With r2SCAN shifted to the HSE06 gap + SOC, we obtain for BiB4O6(OH)3 in P-1, triclinic a refractive index n at 44° from [100] (λ = 589 nm) of 1.70, a principal index of refraction at λ = 589 nm with vibration direction 26° from c of 1.74 and a RI at 589 nm (vibration direction 47° from b) of 1.82.